Simulation summary

Q: What does DFT (r2SCAN) give for intermetallic LaMgNi in P-62m, no. 189?
A: The volume of the unit cell is 199.8 Å³ and the number of formula units Z is 3.

Q: What does HSE06+D3 give for CBr4 in I-42m, no. 121?
A: The volume of the unit cell (Z = 2) is 335.1 Å³ and the volume per atom is 33.51 Å³.

Task: estimate the r2SCAN+U+rVV10 result for La2VMoO6 in P21/c.
Answer: volume of the unit cell 254.2 Å³ and number of formula units Z 2

Task: estimate the DFT-PBEsol result for TiTaC2 in R-3m.
Answer: volume of the unit cell (hexagonal axes) 125.6 Å³, number of atoms in the cell 12 and volume per atom 10.46 Å³